Crystal	Symmetry	Theory	Result
cubic SZn	-	PBEsol	unit cell volume 153.7 Å³; number of atoms in the cell 8; volume per atom 19.21 Å³
C$_{3}$Zr$_{4}$	C2/m	PBEsol	unit cell volume (Z = 2) 202.7 Å³
Chevrel phase NpMo6Se8	R-3	r²SCAN	conventional cell volume (hexagonal axes, Z = 3) 940.1 Å³
Ge$_{2}$Li$_{4}$OS$_{5}$	Cm	HSE06	unit cell volume 434.4 Å³; number of atoms in the cell 24; volume per atom 18.10 Å³
Sc4IrCo2	R-3m	PET-OMat-S (machine-learned potential)	cell volume V (hexagonal axes) 371.6 Å³; number of formula units Z 3
InN$_{7}$Sc$_{4}$Y$_{2}$	Cm	PET-OMAD-S (machine-learned potential)	unit cell volume 342.9 Å³; number of atoms in the cell 28
elpasolite AgCl$_{6}$Cs$_{2}$Sb	-	PBEsol	unit cell volume 1180 Å³; number of formula units Z 4
H$_{3}$KNb	Pm$\bar{3}$m	PBE	volume of the conventional unit cell (5 atoms) 63.23 Å³
Ge$_{2}$Mn	I4/mcm	MACE-MPA-0 (machine-learned potential)	unit cell volume (12 atoms) 183.2 Å³
F$_{6}$FeMn	P2/c	r²SCAN+U	volume of the conventional unit cell (Z = 2) 201.0 Å³
Cr$_{2}$Rh$_{3}$Ru$_{3}$Zn$_{4}$	Pmmm	PBEsol	volume of the unit cell 156.2 Å³; number of atoms in the cell 12
CaAl2O4	P21	r²SCAN	unit cell volume (28 atoms) 357.0 Å³
GaInPSb	R3m	PBE	unit cell volume (hexagonal axes, 12 atoms) 338.0 Å³
Pb$_{5}$Ti$_{3}$	Pmmm	PET-OMat-S (machine-learned potential)	unit cell volume 196.4 Å³; number of formula units Z 1; volume per atom 24.55 Å³
RhSc$_{3}$Zn$_{2}$	P4/mmm	PET-MAD-S 1.6 (machine-learned potential)	volume of the unit cell 107.1 Å³; number of formula units Z 1
Hf$_{2}$N$_{4}$NbTi	P2/m	PET-MAD-S 1.6 (machine-learned potential)	unit cell volume (Z = 1) 87.46 Å³